r²SCAN run on AgIrVO6 (P-31c) finished: energy above hull = 102 meV/atom, cohesive energy = 4.77 eV/atom, states at Fermi level = 0.21 per eV per atom, unenhanced Sommerfeld coefficient = 4.50 mJ/(mol K²), density = 7.09 g/cm³, formation energy with spin-orbit coupling = -1.260 eV/atom
PBEsol+DMFT run on CoPt2 (I41/amd) finished: electronic heat capacity coefficient γ = 63.48 mJ/(mol K²)
r²SCAN+DMFT at 600 K with a fixed double counting run on Y6Fe3Ni (Cm), double counting: fixed, bands: r2scan, kelvin: 600 finished: magnetic ions' share of the states at the poorer edge of the gap by DMFT, taken as 0 if there is no gap or a wide band sets it = 0.00 %, electronic heat capacity coefficient by DMFT = 74 mJ/(mol K²)
r²SCAN run on Rb2UNpN4 (P2/m) finished: energy above hull = 0.0 meV/atom, cohesive energy = 4.92 eV/atom, states at Fermi level = 0.28 per eV per atom, unenhanced Sommerfeld coefficient = 5.20 mJ/(mol K²), density = 8.01 g/cm³, formation energy with spin-orbit coupling = -1.151 eV/atom
r²SCAN run on AuGaAl (P4/nmm) finished: energy above hull = 0.0 meV/atom, cohesive energy = 3.64 eV/atom, states at Fermi level = 0.31 per eV per atom, unenhanced Sommerfeld coefficient = 2.19 mJ/(mol K²), density = 8.84 g/cm³, formation energy with spin-orbit coupling = -0.393 eV/atom
r²SCAN run on BaPb2BrF5 (P4/nmm) finished: isochoric heat capacity (50 K) = 81.9 J/(mol K), isochoric heat capacity (100 K) = 144.0 J/(mol K), isochoric heat capacity (200 K) = 194.4 J/(mol K), isochoric heat capacity (298 K) = 209.7 J/(mol K), isochoric heat capacity (600 K) = 220.5 J/(mol K), isochoric heat capacity (1000 K) = 223.2 J/(mol K)
r²SCAN run on EuPaIr2 (Pmmn) finished: energy above hull = 0.0 meV/atom, cohesive energy = 6.52 eV/atom, states at Fermi level = 0.87 per eV per atom, unenhanced Sommerfeld coefficient = 8.24 mJ/(mol K²), density = 13.51 g/cm³, formation energy with spin-orbit coupling = -0.831 eV/atom
r²SCAN run on SrPdIn (P-62m) finished: energy above hull = 32 meV/atom, cohesive energy = 3.45 eV/atom, states at Fermi level = 0.64 per eV per atom, unenhanced Sommerfeld coefficient = 4.56 mJ/(mol K²), density = 6.88 g/cm³
r²SCAN run on IrZnGa2 (Cmcm) finished: energy above hull = 96 meV/atom, cohesive energy = 3.91 eV/atom, states at Fermi level = 0.35 per eV per atom, unenhanced Sommerfeld coefficient = 3.28 mJ/(mol K²), density = 10.91 g/cm³, formation energy with spin-orbit coupling = -0.326 eV/atom
r²SCAN+rVV10 run on Ca8P5 (Amm2) finished: energy above hull = 33 meV/atom, cohesive energy = 3.99 eV/atom, states at Fermi level = 0.28 per eV per atom, unenhanced Sommerfeld coefficient = 8.7 mJ/(mol K²), density = 2.40 g/cm³
PBEsol+DMFT run on LaRh2PdB (P4/mmm) finished: electronic heat capacity coefficient γ = 1.265 mJ/(mol K²)
PBEsol+DMFT run on CrSnO4 (I-4m2), (100) slab, d_slab = 7.6 Å finished: electronic heat capacity coefficient γ = 76.62 mJ/(mol K²)
r²SCAN+rVV10 run on Ba2NiZn (Amm2) finished: energy above hull = 101 meV/atom, cohesive energy = 2.79 eV/atom, states at Fermi level = 0.68 per eV per atom, unenhanced Sommerfeld coefficient = 6.40 mJ/(mol K²), density = 5.08 g/cm³
r²SCAN run on WRu5 (Amm2) finished: energy above hull = 48 meV/atom, cohesive energy = 6.57 eV/atom, states at Fermi level = 0.86 per eV per atom, unenhanced Sommerfeld coefficient = 12.18 mJ/(mol K²), density = 13.73 g/cm³, formation energy with spin-orbit coupling = 0.003 eV/atom
PBEsol+DMFT run on iron (Fe) (P6/mmm), (11-20) slab, d_slab = 7.6 Å finished: electronic heat capacity coefficient γ = 10.71 mJ/(mol K²)
r²SCAN+rVV10 run on BaAu2P (I-4m2) finished: energy above hull = 33 meV/atom, cohesive energy = 4.10 eV/atom, states at Fermi level = 0.42 per eV per atom, unenhanced Sommerfeld coefficient = 4.00 mJ/(mol K²), density = 9.63 g/cm³, formation energy with spin-orbit coupling = -0.752 eV/atom